ZrSn2PtS8 (P3m1), +1% [1-100] uniaxial strain
functional: r2SCAN+rVV10
mean transverse strain: -0.285 %

V3Mo2 (R-3m), -1.5% [0001] uniaxial strain
functional: r2SCAN meta-GGA
mean transverse strain: 0.605 %

LaFCl2 (R3m), +1% [1-100] uniaxial strain
functional: HSE06+D3
mean transverse strain: -0.358 %

2H-WSe2, +0.5% [11-20] uniaxial strain
functional: r2SCAN+D3(BJ)
mean transverse strain: -0.097 %

W4Se5Te3 (P3m1), +1% uniaxial strain along [1-100]
functional: r2SCAN+rVV10
mean transverse strain: -0.181 %

LiIr2AgO6 (R3), +1% uniaxial strain along [11-20]
functional: GGA-PBEsol
mean transverse strain: -0.432 %

CdI2-type ZrTe2, +1% [11-20] uniaxial strain
functional: r2SCAN+D3(BJ)
mean transverse strain: -0.234 %

TaPt2S2Se4 (P3m1), -1% [11-20] uniaxial strain
functional: r2SCAN+D3(BJ)
mean transverse strain: 0.395 %